First-principles data

- HoLiMgTh (F-43m): PET-OMat, quasi-harmonic to first order, at constant pressure (on a structure that the potential relaxed and DFT didn't) constant-pressure heat capacity at 300 K from a machine-learning potential 94.8 J/(mol K)